First-principles data

ordered Cd0.25Zn0.75O (P-43m, no. 215)
functional: DFT-PBEsol
remark: doubtful: the gap is so narrow that the bands may be inverted
hole conductivity effective mass (directional harmonic mean): 0.175 m_e

Ga2NiAc3O9 (P-3m1, no. 164)
functional: r²SCAN+U
average Bader charge of Ni: 1.42 e
average Bader charge of Ga: 1.99 e
average Bader charge of Ac: 2.29 e
average Bader charge of O: -1.36 e

ordered RuSe0.5S1.5 (P21, no. 4)
functional: DFT-r2SCAN
modulus of rigidity: 122 GPa
Young modulus: 296 GPa
lateral contraction ratio ν: 0.21
ρ_calc: 6.69 g/cm^3
bulk modulus B: 172 GPa
universal elastic anisotropy index: 0.37

Cd2SrAs2 (P-3m1, no. 164)
functional: r²SCAN+rVV10
modulus of rigidity: 33 GPa
Young modulus: 82 GPa

amorphous Si61Al27B12 oxide
functional: r²SCAN+rVV10
remark: a learned potential made the glass; this method failed its lab check; its conductivities tend to be low
κ_AF(100 K): 0.438 W/m·K
κ_AF(150 K): 0.611 W/m·K
κ_AF(200 K): 0.734 W/m·K
κ_AF(250 K): 0.823 W/m·K
κ_AF(400 K): 0.980 W/m·K
κ_AF(500 K): 1.04 W/m·K

PNF2 (Cmc21, no. 36), Ge_P defect
functional: r²SCAN+rVV10, against HSE06's band edges
acceptor level position above E_v: 2.84 eV
deepest defect level measured from the nearest band edge: 2.84 eV
peak emission energy E_em of the defect: 3.71 eV
classical carrier capture barrier ΔE_b: 3.08 eV

NbO5As (P4/n, no. 85), As_i defect
functional: DD-RSH-CAM
E(5+/3+) - E_VBM: 3.61 eV
E_CBM - E(5+/3+): 2.72 eV
E(3+/2+) - E_VBM: 4.59 eV
E_CBM - E(3+/2+): 1.74 eV
E(2+/+) - E_VBM: 4.59 eV
E_CBM - E(2+/+): 1.74 eV

Ru3Ca2O8 (C2/m, no. 12)
functional: DFT-r2SCAN
vibrational free energy F_vib at T = 50 K: 67 meV per atom
vibrational free energy F_vib at T = 100 K: 65 meV per atom
vibrational free energy F_vib at T = 200 K: 57 meV per atom
vibrational free energy F_vib at T = 298 K: 42 meV per atom
vibrational free energy F_vib at T = 600 K: -41 meV per atom
vibrational free energy F_vib at T = 1000 K: -207 meV per atom

Pd3Ni5 (P4/mmm, no. 123)
functional: DFT-PBEsol
current-weighted electron mean free path at 300 K: 37 nm
current polarization (j_maj − j_min)/(j_maj + j_min): 80 %

AgC3N2H6S (P-1, no. 2)
functional: r²SCAN+rVV10
hole effective mass at 17° from the a axis: 2.4 m_e
hole mass m_h at 6 degrees from [011]: 5.1 m_e
hole mass m_h at 19 degrees from [01−1]: 14 m_e

BaLi2Si (Pmmn, no. 59)
functional: HSE06 with spin–orbit coupling
n_i at 300 K: 5.5e+19 per cm³
n_i at 600 K: 8.5e+19 per cm³
n_i at 900 K: 1.2e+20 per cm³

YbThP2O8 (C2, no. 5)
functional: DFT-r2SCAN
principal EFG component V_zz at the Th site: -50.3 ×10²¹ V/m²
asymmetry parameter η of the Th EFG tensor: 0.14
magnitude of e²qQ/h at the Th site: 3784 MHz
highest ν_NQR(Th): 1131 MHz
principal EFG component V_zz at the P site: 2.87 ×10²¹ V/m²
asymmetry parameter η of the P EFG tensor: 0.96

alpha-quartz SiO2, nearest-neighbor As_Si–V_Si pair
functional: DFT-HSE06
remark: As_Si–v_Si(-5) can rearrange into a lower defect; the host may rearrange around As_Si–v_Si(-5); As_Si–v_Si(-5) may not be converged; v_Si(-4) may not be converged
binding energy for (As_Si–V_Si)^5- formed from As_Si^- + V_Si^4- (isolated defects minus complex): -0.90 eV

ZrPbN2 (R-3m, no. 166)
functional: DFT-r2SCAN
atomic volume: 14.8 Å³/atom

PuNa2O4 (Pbam, no. 55)
functional: r²SCAN+U
saturation magnetic polarisation J_s: 0.25 T

Y4GeS3 (R-3m)
functional: DFT-r2SCAN
mean energy of the filled sulfur 3p states measured from the Fermi level: -5.26 eV

V3W6Mo2 (C2/m), (51-2) surface
functional: DFT-r2SCAN
surface energy: 3.59 J m-2

Cu2Mg2Ba (I4/mmm, no. 139)
functional: DFT-HSE06
lowest optical phonon frequency at Γ (imaginary shown as negative): 87.51 cm^-1

Mn2S3 (R-3, no. 148)
functional: DFT-r2SCAN
principal EFG component V_zz at the S site: -4.62 ×10²¹ V/m²
asymmetry parameter η of the S EFG tensor: 0.67
magnitude of e²qQ/h at the S site: 7.76 MHz
highest ν_NQR(S): 4.16 MHz

Ag3PdCa3 (C2/m, no. 12)
functional: DFT-r2SCAN
ħω_p: 3.74 eV
RMS Fermi velocity: 5.90 ×10⁵ m/s
resistivity–mean free path product (ρλ): 22.4 ×10⁻¹⁶ Ω m²
smallest intraband plasma frequency: 3.40 eV
maximum Drude plasma frequency: 4.24 eV
best-axis ρλ: 18.3 ×10⁻¹⁶ Ω m²

Rh2Co3Ca2B4 (Fmmm, no. 69)
functional: DFT-r2SCAN
principal EFG component V_zz at the Ca site: -3.30 ×10²¹ V/m²
asymmetry parameter η of the Ca EFG tensor: 0.88
magnitude of e²qQ/h at the Ca site: 3.26 MHz
highest ν_NQR(Ca): 0.640 MHz
principal EFG component V_zz at the Rh site: 6.32 ×10²¹ V/m²
asymmetry parameter η of the Rh EFG tensor: 0.14

Ga7AgCa2 (P4mm, no. 99)
functional: DFT-r2SCAN
volume-specific absorption cross-section σ_abs/V of a small sphere in H₂O (400–700 nm): 10 μm²/μm³
volume-specific absorption cross-section σ_abs/V of a small sphere in H₂O (700–1350 nm): 4.5 μm²/μm³

MgCaRb2As2 (P-4m2, no. 115)
functional: DFT-PBEsol
remark: doubtful
ε_s: 12.1

Rh2KSe4 (P2/m, no. 10)
functional: r²SCAN+rVV10
potassium 3p occupation number per atom: 6.0
mean energy of the filled potassium 3p states measured from the Fermi level: -14.11 eV
rhodium 4d occupation number per atom: 7.9
mean energy of the filled rhodium 4d states measured from the Fermi level: -2.35 eV
selenium 4p occupation number per atom: 4.4
mean energy of the filled selenium 4p states measured from the Fermi level: -2.95 eV